Computed values

With MACE-MPA-0 (machine-learned potential), we obtain for CeCoIrB2C [F222] an energy of mixing from CeIr2B2C and CeCo2B2C in the I4/mmm structure of -30.41 meV/atom.